* CsCdVBr₆ (No. 5): r²SCAN+U+rVV10 average electron effective mass 21.00 m_e
* B₃Sb₂As (No. 156): DFT-r2SCAN average electron effective mass 0.30 m_e
* Be₂MgCdSe₄ (No. 82): DFT (LDA) average electron effective mass 0.20 m_e
* BeCdHgS₃ (No. 156): DFT-PBEsol average electron effective mass 0.13 m_e
* LuCuO3 (Pnma): DFT-r2SCAN average electron effective mass 1.40 m_e
* CsKNaBi (No. 164): r²SCAN+rVV10 average electron effective mass 0.14 m_e
* ZnAlON (No. 29): DFT-r2SCAN average electron effective mass 0.32 m_e
* SrCaHf₂O₆ (No. 123): DFT-PBEsol average electron effective mass 0.48 m_e